crystal, space group, functional, result
BaMg2PdPt, "I4mm, tetragonal", LDA, density 7.49 g/cm³; states at Fermi level 0.37 per eV per atom
Ga2TeS2, "I4_1md, tetragonal", r2SCAN+rVV10, density 4.34 g/cm³; energy above competing phases -18 meV/atom; cohesive energy 3.63 eV/atom
Cs2Pt, "P-3m1, trigonal", r2SCAN, density 5.55 g/cm³; energy above competing phases 139 meV/atom; cohesive energy 2.36 eV/atom
ordered Sr0.5Ca0.5At2, "P2/m, monoclinic", r2SCAN+rVV10, density 5.75 g/cm³; energy above competing phases 52 meV/atom
CuZrF6, "P-1, triclinic", r2SCAN, density 3.90 g/cm³; energy above competing phases 44 meV/atom; cohesive energy 5.03 eV/atom
Sc(IO3)3, "R-3, rhombohedral", r2SCAN+rVV10, density 4.99 g/cm³; energy above competing phases -79 meV/atom; cohesive energy 3.70 eV/atom
ordered Rb0.75K1.25O, "P-43m, cubic", r2SCAN, density 3.10 g/cm³; energy above competing phases 11 meV/atom; cohesive energy 2.60 eV/atom
MnVF4, Cmmm, r2SCAN+U, density 3.91 g/cm³; energy above competing phases 3 meV/atom
Cu2PS3, "C2/m, monoclinic", r2SCAN, density 3.85 g/cm³; cohesive energy 3.62 eV/atom
MnP2O5F2, C2, r2SCAN+U, density 2.81 g/cm³; energy above competing phases 24 meV/atom
Rb2Tl7Cl9, "Amm2, orthorhombic", r2SCAN+rVV10, density 4.94 g/cm³; energy above competing phases 87 meV/atom; cohesive energy 3.03 eV/atom
Lu2Rh3Sn, "P6_3/mmc, hexagonal", r2SCAN, density 11.76 g/cm³; cohesive energy 5.57 eV/atom; states at Fermi level 0.48 per eV per atom
Sr2Mn3As2O2, I4/mmm, r2SCAN, density 5.45 g/cm³; energy above competing phases -51 meV/atom; cohesive energy 4.41 eV/atom; states at Fermi level 0.27 per eV per atom
RbPbLu4Te4, "P6_3/mmc, hexagonal", r2SCAN, density 7.91 g/cm³; energy above competing phases 48 meV/atom; cohesive energy 4.25 eV/atom; states at Fermi level 0.31 per eV per atom
La3Ir4Si4, Immm, PBE, density 9.92 g/cm³; energy above competing phases 15 meV/atom; cohesive energy 6.47 eV/atom; states at Fermi level 0.53 per eV per atom
LiSrH2F, "P-3m1, trigonal", r2SCAN, density 3.48 g/cm³; energy above competing phases 28 meV/atom; cohesive energy 3.43 eV/atom